strontium lead telluride Sr4PbTe5 (space group I4/m); r2SCAN; formation enthalpy: -1.73 eV atom⁻¹
stannite copper zinc tin selenide, Zn on the Cu site (Zn_{Cu}), in the growth environment that most promotes this defect; r2SCAN with HSE06 band edges; defect formation enthalpy with the Fermi energy at midgap: 0.25 eV